Calculated properties

Crystal & Symmetry & Case & Theory & Remark & Result \\
\hline
monoclinic PdHgF$_4$ & P2$_1$/c & - & r2SCAN meta-GGA & - & occupation n_5d per Hg atom 9.9; mercury 5d band centre (filled states only, valence band top at zero) -5.05 eV; occupation n_4d per Pd atom 8.3; palladium 4d band centre (filled states only, valence band top at zero) -1.69 eV; occupation n_2p per F atom 5.7; fluorine 2p band centre (filled states only, valence band top at zero) -4.02 eV \\
CdMn2SnO6 & R3 & on the lattice of ZnMn2SnO6 & PET-OMat-S (machine-learned potential) & - & lowest optical-branch frequency at the BZ center (negative for an imaginary mode) 118.4 1/cm \\
In5Ga2Sb7 & R3m & - & r²SCAN+D4 & - & formation energy from the elements -0.2 eV atom⁻¹ \\
Rb3Li2AgF9 & P-3m1 & - & r2SCAN meta-GGA & - & mean Bader effective charge Q$_B$ of Rb 0.91 e; mean Bader effective charge Q$_B$ of Li 0.92 e; mean Bader effective charge Q$_B$ of Ag 1.73 e; mean Bader effective charge Q$_B$ of F -0.70 e \\
tetragonal Pd$_7$HfP$_2$ & I4/mmm & - & r2SCAN meta-GGA & - & resistivity × MFP, worst axis 34.5 ×10⁻¹⁶ Ω m² \\
tetragonal Ga$_3$LiI$_4$ & I4/mmm & - & r²SCAN+SOC & - & electronic band gap at the r2SCAN+SOC level 1.36 eV \\
amorphous La55Al40Ta5 oxide & - & - & r²SCAN+rVV10 & a learned potential made the glass & Born effective charge averaged over Al atoms 2.67 e; Born effective charge averaged over La atoms 4.01 e; Born effective charge averaged over O atoms -2.29 e; Born effective charge averaged over Ta atoms 5.56 e \\
rhombohedral Sn$_4$Pd$_2$Rh & R$\bar{3}$m & - & r2SCAN meta-GGA & - & wavelength of the reflectance dip 700 nm; reflectance at the dip minimum 53 % \\
Fe(TeO3)F & P21/c & - & r²SCAN+U & - & iron phonon band centre 258 1/cm; tellurium phonon band centre 182 1/cm; oxygen phonon band centre 427 1/cm; fluorine phonon band centre 291 1/cm \\
FeLiSi$_2$O$_6$ pyroxene & C2/c & - & r²SCAN+U shifted to the HSE06 gap & - & long-wavelength refractive index 1.75; optical dielectric constant 3.07; real refractive index (589 nm) 1.79; birefringence Δn at long wavelengths 0.029; birefringence at a wavelength of 589 nm 0.038; Abbe value 30 \\
Sc$_2$TaWC$_4$ & P2/m & - & r2SCAN meta-GGA & - & scandium 3d density of states at the Fermi energy per eV per scandium atom 0.17; tantalum 5d density of states at the Fermi energy per eV per tantalum atom 0.29; tungsten 5d density of states at the Fermi energy per eV per tungsten atom 0.54; carbon 2p density of states at the Fermi energy per eV per carbon atom 0.16 \\
CaAg2Si2 & Pmma & (013) surface & r2SCAN meta-GGA & - & surface energy σ 0.9 J/m² \\